Calculated properties

According to r²SCAN+rVV10, Bi2O2(C4O4) (C2/m, No. 12) has a volume of the unit cell (Z = 2) of 305.8 Å³ and a volume per atom of 12.74 Å³.
At the rigid-ion Morse (force field) level, Mg3ZnSn2O8 (R-3m, No. 166) shows a unit-cell volume (hexagonal axes, 42 atoms) of 483.3 Å³.
At the PBEsol level, Hf3Ti5N8 (P2/m, No. 10) shows a unit cell volume of 162.0 Å³ and a number of formula units Z of 1.
According to MACE-MPA-0 (machine-learned potential), SrCaTiMnO6 (Pmmm) has a volume of the conventional unit cell of 116.1 Å³ and a number of atoms in the cell of 10.
According to PBEsol, ordered Rb0.5K0.5Ba3 (P-6m2, No. 187) has a cell volume of 503.5 Å³ and a number of atoms in the cell of 8.
According to r2SCAN, SrRh5Sb3 (Cmcm, No. 63) has a cell volume (Z = 4) of 722.2 Å³.
According to r²SCAN+rVV10, LuTh5Bi3 (I4/mmm) has a cell volume (36 atoms) of 1111 Å³.
According to r2SCAN, YScZrO5 (P-1, No. 2) has a conventional cell volume of 408.0 Å³ and a number of atoms in the cell of 32.